Compound & Symmetry & Method & Result \\
\hline
BaIrTe & P-6m2 & N12 & unit cell volume 83.33 Å³; number of formula units Z 1 \\
Ga$_4$P$_3$Bi & P-43m & DFT-HSE06 & volume of the unit cell (Z = 1) 182.9 Å³ \\
TlAlS$_2$ & C2/c & DFT-r2SCAN & cell volume (Z = 4) 410.6 Å³ \\
Sc2Zr2N3 & C2/m & DFT-r2SCAN & conventional cell volume 189.6 Å³; number of atoms in the cell 14; volume per atom 13.54 Å³ \\
In$_4$AlPAs$_4$ & Imm2 & HSEsol & unit-cell volume 519.9 Å³; number of formula units Z 2 \\
C4H7I2NTe2 & Cc & SevenNet-l3i5 (machine-learned potential) & unit-cell volume 1263 Å³; number of formula units Z 4; volume per atom 19.74 Å³ \\
PdNi$_2$AgSn$_2$ & Cmmm & AM05 & volume of the unit cell 209.3 Å³; number of atoms in the cell 12 \\
EuYClF4 & P4/nmm & DFT-r2SCAN & unit cell volume 244.6 Å³; number of formula units Z 2; volume per atom 17.47 Å³ \\
NbCr$_2$InB$_4$ & Pmmm & DFT-r2SCAN & cell volume V (8 atoms) 81.78 Å³ \\
CuIn3Se5 & P1 & DFT-r2SCAN & unit cell volume (Z = 1) 246.5 Å³; volume per atom 27.39 Å³ \\
In$_3$GaN$_4$ & Pm & PET-MAD-S 1.6 (machine-learned potential) & unit cell volume (16 atoms) 231.1 Å³ \\
Cs$_2$TbDyS$_4$ & P-3m1 & r2SCAN+rVV10 & conventional cell volume 228.8 Å³; number of atoms in the cell 8; volume per atom 28.60 Å³ \\
Sr$_2$YScCu$_4$Zn$_4$ & C2/m & PET-OMat-S (machine-learned potential) & unit cell volume 501.3 Å³; number of atoms in the cell 24 \\
Au3In & P-3m1 & DFT-PBEsol & cell volume V 73.87 Å³; number of formula units Z 1 \\
Ag$_3$Cu$_3$Sn$_2$ & R3m & SevenNet-l3i5 (machine-learned potential) & unit-cell volume (hexagonal axes, 24 atoms) 409.3 Å³; volume per atom 17.05 Å³ \\
Ca$_2$ErTaO$_6$ & P2$_1$/c & DFT-r2SCAN & unit cell volume 258.0 Å³; number of formula units Z 2 \\